DFT results

monoclinic LaY3Pd4O10 (lanthanum yttrium palladium oxide) in Pm, monoclinic
functional: PET-MAD-S 1.6 (machine-learned potential)
volume of the unit cell: 232.0 Å³
number of formula units Z: 1

ZrTa2C3 in P2/m
functional: PET-OMAD-S (machine-learned potential)
volume of the unit cell: 137.2 Å³
number of formula units Z: 2

trigonal CaAl2Ge2 (calcium aluminum germanide) in P-3m1, trigonal
functional: PBE
volume of the unit cell (Z = 1): 110.3 Å³
volume per atom: 22.05 Å³

rhombohedral Cu4Co8Sn3Si (copper cobalt tin silicide) in R-3m, rhombohedral
functional: r2SCAN
remark: doubtful
volume of the unit cell (hexagonal axes): 596.2 Å³
number of formula units Z: 3

tetragonal Ba3Hf2Se7 (barium hafnium selenide) in I4/mmm, tetragonal
functional: r2SCAN
volume of the unit cell (24 atoms): 721.4 Å³
volume per atom: 30.06 Å³

monoclinic SrGeN2O8 in C2/m, monoclinic
functional: MACE-MPA-0 (machine-learned potential)
volume of the unit cell: 279.6 Å³
number of formula units Z: 2

orthorhombic BiTaW2O10 (bismuth tantalum tungsten oxide) in Amm2, orthorhombic
functional: r2SCAN
volume of the unit cell: 378.3 Å³
number of formula units Z: 2

ScInN2 in Cm
functional: SevenNet-0 (machine-learned potential)
volume of the unit cell: 366.4 Å³
number of formula units Z: 6

monoclinic Ir2PtNiSi4 (iridium platinum nickel silicide) in Pm, monoclinic
functional: PET-OMat-S (machine-learned potential)
volume of the unit cell (Z = 1): 114.4 Å³

cubic Ta-Mn-Ir-Al compound TaMnIrAl in F-43m, cubic
functional: LDA
volume of the unit cell: 218.4 Å³
number of formula units Z: 4
volume per atom: 13.65 Å³

tetragonal YNbS4 (yttrium niobium sulfide) in I41/a, tetragonal
functional: PBEsol
volume of the unit cell: 528.3 Å³
number of formula units Z: 4

tetragonal Rb3AlF6 (rubidium aluminum fluoride) in I4/mmm, tetragonal
functional: PET-MAD-S 1.6 (machine-learned potential)
volume of the unit cell: 358.0 Å³
number of formula units Z: 2

cubic Hf-Ru-Rh-Ga compound HfRuRhGa in F-43m, cubic
functional: r2SCAN
volume of the unit cell: 242.1 Å³
number of atoms in the cell: 16

cubic ZnGa5O8 (zinc gallium oxide) in F-43m, cubic
functional: r2SCAN
volume of the unit cell: 593.6 Å³
number of formula units Z: 4
volume per atom: 10.60 Å³

monoclinic PbCd2ZnSe4 (lead cadmium zinc selenide) in Pm, monoclinic
functional: optB88-vdW
volume of the unit cell: 243.0 Å³
number of formula units Z: 1

rhombohedral Li2TlSbBr6 in R-3, rhombohedral
functional: GAM
volume of the unit cell (hexagonal axes, 30 atoms): 1065 Å³

orthorhombic MgZn2Se2Te in Cmc21, orthorhombic
functional: r2SCAN
volume of the unit cell: 620.7 Å³
number of atoms in the cell: 24
volume per atom: 25.86 Å³

cubic ZnPuF6 (zinc plutonium fluoride) in Fm-3m, cubic
functional: r2SCAN
volume of the unit cell (32 atoms): 576.6 Å³

InP (indium phosphide)
functional: LDA
volume of the unit cell (8 atoms): 197.4 Å³

rhombohedral ordered Mg0.4Cd0.6S0.2Se0.8 in R3m, rhombohedral
functional: HSE06
volume of the unit cell (hexagonal axes, 30 atoms): 815.5 Å³

trigonal PdAuGaSb (palladium gold gallium antimonide) in P3m1, trigonal
functional: PBEsol
volume of the unit cell: 77.83 Å³
number of formula units Z: 1

monoclinic Y5As2O10(N3) in C2/m, monoclinic
functional: r²SCAN+rVV10
volume of the unit cell: 530.0 Å³
number of formula units Z: 2

orthorhombic BaCuF4 (barium copper fluoride) in Cmc21, orthorhombic
functional: PBEsol
volume of the unit cell (24 atoms): 338.3 Å³

rhombohedral CaGeO3 (calcium metagermanate) in R-3, rhombohedral
functional: r2SCAN
volume of the unit cell (hexagonal axes, Z = 6): 348.0 Å³

AlB2-type yttrium diboride
functional: rMS-RPBEl
volume of the unit cell (Z = 1): 36.63 Å³

smithsonite (ZnCO3) in R-3c
functional: PBE
volume of the unit cell (hexagonal axes): 294.1 Å³
number of formula units Z: 6

tetragonal KAlTe2 (potassium aluminum telluride) in I4/mcm, tetragonal
functional: HSE06+D3
volume of the unit cell: 474.2 Å³
number of atoms in the cell: 16

cubic lead titanate in Pm-3m, cubic
functional: WC
volume of the unit cell (5 atoms): 60.78 Å³

tetragonal Sc-Fe-In-Sn compound Sc2FeIn4Sn2 in I4/mmm, tetragonal
functional: MACE-MPA-0 (machine-learned potential)
volume of the unit cell: 412.2 Å³
number of atoms in the cell: 18
volume per atom: 22.90 Å³

triclinic C8H9NO in P-1, triclinic
functional: rVV10
volume of the unit cell (Z = 2): 337.1 Å³
volume per atom: 8.870 Å³

TlCd(NO2)3 in R3
functional: r2SCAN
volume of the unit cell (hexagonal axes, 33 atoms): 459.4 Å³

rhombohedral RbSbF6 (rubidium hexafluoroantimonate) in R-3, rhombohedral
functional: PBE
volume of the unit cell (hexagonal axes): 414.8 Å³
number of atoms in the cell: 24